{"formula": "CoPt7", "sg": "Fm-3m", "case": "spins alternating (001) planes", "xc": "PBEsol+SOC", "remark": "doubtful", "energy relative to the ferromagnetic start [meV per Co atom]": 41.02}